DFT results

Q: What does r²SCAN give for LuHf2B6 (R-3m)?
A: The conventional cell volume (hexagonal axes, 27 atoms) is 276.2 Å³.

Task: estimate the PBEsol result for ZnAl2Se4 (zinc aluminum selenide) (I-42m).
Answer: unit-cell volume 327.4 Å³ and number of formula units Z 2

Q: What does r²SCAN give for NaCaTlPb (F-43m)?
A: The unit-cell volume is 453.4 Å³ and the number of atoms in the cell is 16.

Q: What does PBEsol+SOC give for W2Pd3Pt3 (C222)?
A: The volume of the unit cell (Z = 2) is 235.9 Å³.